Simulation summary

| Compound | Symmetry | Theory | Result |
|---|---|---|---|
| LaGa5 | I4/mmm | DFT (r2SCAN) | interband ε2 (3 eV) 22; interband ε2 (5 eV) 6.9 |
| Ag2Ca5Pd2 | Cmce | DFT (r2SCAN) | interband ε2 (0.5 eV) 60; interband ε2 (0.75 eV) 50; interband ε2 (1 eV) 35; interband ε2 (1.25 eV) 21; interband ε2 (1.5 eV) 14; interband ε2 (2 eV) 10 |
| VMo2B2 | P4/mbm | DFT (r2SCAN) | interband ε2 (0.5 eV) 75; interband ε2 (0.75 eV) 49; interband ε2 (1 eV) 44; interband ε2 (1.25 eV) 39; interband ε2 (1.5 eV) 32; interband ε2 (2 eV) 27 |
| As2Pd8Sb | C2/m | DFT (r2SCAN) | interband ε2 (3 eV) 11; interband ε2 (5 eV) 6.8 |
| AsSbTiZr | P-6m2 | DFT (r2SCAN) | interband ε2 (0.5 eV) 53; interband ε2 (0.75 eV) 40; interband ε2 (1 eV) 32; interband ε2 (1.25 eV) 25; interband ε2 (1.5 eV) 20; interband ε2 (2 eV) 18 |
| As2BaNi4 | R-3m | DFT (r2SCAN) | interband ε2 (0.5 eV) 51; interband ε2 (0.75 eV) 34; interband ε2 (1 eV) 29; interband ε2 (1.25 eV) 22; interband ε2 (1.5 eV) 19; interband ε2 (2 eV) 11 |
| ordered Sr0.75Ca0.25Mg | P4/mmm | DFT (r2SCAN) | interband ε2 (0.5 eV) 43; interband ε2 (0.75 eV) 16; interband ε2 (1 eV) 11; interband ε2 (1.25 eV) 9.1; interband ε2 (1.5 eV) 8.2; interband ε2 (2 eV) 11 |
| Y3SeS2 | Immm | DFT (r2SCAN) | interband ε2 (3 eV) 1.3; interband ε2 (5 eV) 3.7 |